[r2SCAN] rhombohedral Cr4Se3S3 (R3, #146): 298 K rms displacement ⟨u_c²⟩^(1/2) of chromium atoms = 0.076 angstrom, rms thermal displacement of Cr atoms normal to the c axis at 298 K = 0.076 angstrom, 298 K rms displacement ⟨u_c²⟩^(1/2) of selenium atoms = 0.083 angstrom, rms thermal displacement of Se atoms normal to the c axis at 298 K = 0.076 angstrom, 298 K rms displacement ⟨u_c²⟩^(1/2) of sulfur atoms = 0.084 angstrom, rms thermal displacement of S atoms normal to the c axis at 298 K = 0.077 angstrom
[r2SCAN] tetragonal Ta2Ni2Ru (P4/mbm, #127): ⟨V_Bader⟩(Ta) = 13.0 Å^3, ⟨V_Bader⟩(Ni) = 13.0 Å^3, ⟨V_Bader⟩(Ru) = 18.0 Å^3